Simulation summary

At the PBEsol level, the (010) surface plane of CaP₄ (P2₁/c, no. 14) (thickness t = 12.9 Å) shows a γ_surf of 0.79 J m⁻².